Calculated properties

* hexagonal GeNb$_{3}$S$_{6}$ (space group No. 182): r2SCAN meta-GGA energy of formation -1.12 eV per atom
* rhombohedral ordered MgIn$_{0.5}$Al$_{0.5}$ (space group No. 166): r2SCAN meta-GGA energy of formation 0.00 eV per atom